Simulation summary

| Compound | Space group | Functional | Result |
|---|---|---|---|
| MgAu2In | Fm-3m | r2SCAN | volume of the conventional unit cell 298.4 Å³; number of formula units Z 4 |
| In3GaP3Sb | Amm2 | r2SCAN | volume of the unit cell 423.3 Å³; number of atoms in the cell 16; volume per atom 26.46 Å³ |
| NaLaTi2O6 | Fm-3m | PBEsol | volume of the unit cell 460.0 Å³; number of formula units Z 4 |
| Y6Ni3PtAg6 | P-6 | r2SCAN | conventional cell volume 331.3 Å³; number of formula units Z 1 |
| Rb2NaYH6 | Fm-3m | PBE | volume of the unit cell (Z = 4) 754.4 Å³ |
| Rb4LiTlO4 | I222 | r2SCAN | cell volume (20 atoms) 401.8 Å³; volume per atom 20.09 Å³ |
| In2Sb2Se3Te3 | Imm2 | PET-MAD-S 1.6 (machine-learned potential) | cell volume V 571.0 Å³; number of formula units Z 2 |
| Ca2PF | I41/amd | r2SCAN | volume of the unit cell (16 atoms) 337.4 Å³; volume per atom 21.09 Å³ |
| Heusler TiNi2Ga | - | vdW-DF-C09 | unit cell volume 199.1 Å³; number of atoms in the cell 16 |
| MgGeV2O8 | P1 | HSE06 | unit cell volume (36 atoms) 454.0 Å³; volume per atom 12.61 Å³ |
| Hf3GeO8 | Pmmm | PBEsol | conventional cell volume (Z = 1) 122.7 Å³; volume per atom 10.23 Å³ |
| BaAuAs | P63/mmc | r2SCAN | conventional cell volume (Z = 2) 165.4 Å³; volume per atom 27.56 Å³ |
| AlB3N3As | R3m | MACE-MPA-0 (machine-learned potential) | volume of the conventional unit cell (hexagonal axes) 216.4 Å³; number of formula units Z 3 |
| NbWRuNi5 | Pmm2 | SG4 | conventional cell volume (Z = 1) 97.63 Å³; volume per atom 12.20 Å³ |
| LaYPt4Ni6 | Immm | r2SCAN | unit cell volume 378.5 Å³; number of formula units Z 2; volume per atom 15.77 Å³ |
| LiPO2 | P3m1 | LDA | unit-cell volume (Z = 1) 46.30 Å³ |
| TlCu4Br5 | I-4 | r²SCAN+rVV10 | volume of the unit cell (20 atoms) 505.6 Å³; volume per atom 25.28 Å³ |
| Ta6C5 | C2/m | r²SCAN+SOC | volume of the unit cell (22 atoms) 262.9 Å³ |
| Sn2Ge3Se5 | Immm | PET-MAD-S 1.6 (machine-learned potential) | unit cell volume 488.6 Å³; number of atoms in the cell 20; volume per atom 24.43 Å³ |
| LaPd2Cd | R-3m | r2SCAN | conventional cell volume (hexagonal axes) 265.3 Å³; number of atoms in the cell 12 |
| KAg3Mn(CN)6 | P312 | r2SCAN | cell volume (Z = 1) 324.7 Å³ |
| PbTiN2 | P3m1 | PET-MAD-S 1.6+D3(BJ) (machine-learned potential) | conventional cell volume (Z = 1) 66.75 Å³ |
| MgHfNi4 | F-43m | BEEF-vdW | volume of the unit cell (24 atoms) 324.4 Å³ |
| TiIr | P4/mmm | SevenNet-l3i5 (machine-learned potential) | volume of the conventional unit cell (Z = 1) 30.30 Å³ |